DFT results

HSE06 run on Pd-Pt-Ag-Ga compound PdPtAgGa (I4/mmm) finished: lowest optical phonon at the zone centre (negative if imaginary) = 80.38 cm⁻¹
r²SCAN+rVV10 with HSE06 band edges run on palladium disulfide/tungsten disulfide van der Waals heterostructure (remark: this method failed a lab check: barrier for holes) finished: hole barrier from the lower sheet into the upper = 0.360 eV